Simulation summary

α-alumina, fluorine-vacancy pair (F_O–Vac_O)
functional: PBE0
charge-state transition level (+2/+3) referenced to the VBM: 3.61 eV
charge-state transition level (+1/+2) referenced to the VBM: 3.99 eV
charge-state transition level (0/+1) referenced to the VBM: 7.09 eV
charge-state transition level (-1/0) referenced to the VBM: 7.46 eV

monoclinic hafnium oxide, nitrogen-tantalum pair (N_O–Ta_Hf)
functional: PBE0
charge-state transition level (0/+3) referenced to the VBM: 1.79 eV
charge-state transition level (-1/0) referenced to the VBM: 5.42 eV
charge-state transition level (-2/-1) referenced to the VBM: 5.92 eV

La(CN2)Cl (space group P21/m, no. 11), sulfur replacing nitrogen, site 2e at 0.12 0.25 0.88
functional: r²SCAN with HSE06 band edges
charge-state transition level (-1/+1) referenced to the VBM: 2.99 eV
charge-state transition level (-1/+1) under the CBM: 1.67 eV

AgZn2AlTe4 (space group I-42m, no. 121), nitrogen replacing tellurium
functional: HSE06
charge-state transition level (-1/0) referenced to the VBM: 0.05 eV
charge-state transition level (-1/0) under the CBM: 2.03 eV

BaSr2MgSi2O8 (space group P-3m1, no. 164), hydrogen interstitial
functional: HSE06
charge-state transition level (-1/+1) referenced to the VBM: 4.51 eV
charge-state transition level (-1/+1) under the CBM: 2.15 eV

Zn2Si2SbAs3 (space group C2), interstitial H
functional: HSE06
charge-state transition level (-1/+1) referenced to the VBM: 0.67 eV
charge-state transition level (-1/+1) under the CBM: 0.71 eV

4H-SiC (space group P63mc), P on Si's site next to a vacancy of C
functional: HSE06
charge-state transition level (-1/0) referenced to the VBM: 2.40 eV
charge-state transition level (-1/0) under the CBM: 0.74 eV

Lu6Ge4O17 (space group P2/c, no. 13), germanium-on-lutetium antisite, site 4g at 0.33 0.41 0.69
functional: DD-RSH-CAM
remark: further charges may be stable
charge-state transition level (-1/+1) referenced to the VBM: 4.87 eV
charge-state transition level (-1/+1) under the CBM: 2.29 eV